Computed values

crystal  symmetry  theory  adsorption energy of atomic hydrogen at the GGA-RPBE level [eV]  ΔE_ads(CO) at the RPBE level [eV]  ΔE(*H) − ΔE(*CO) (GGA-RPBE) [eV]
(100) MoIrPd surface  P2/m, monoclinic  RPBE  -0.24  -1.07  0.84